Q: What does r2SCAN+rVV10 give for Ba2AgZn [R3m]?
A: The relaxation strain of the exfoliated layer is 0.4 %, the bulk layer spacing d is 8.36 Å and the minimum interlayer atom–atom distance is 4.89 Å.

Q: What does r2SCAN+rVV10 give for Ni₅SbTe₂ [I4/mmm, No. 139]?
A: The relaxation strain of the exfoliated layer is 0.0 %, the bulk layer spacing d is 9.48 Å and the minimum interlayer atom–atom distance is 3.85 Å.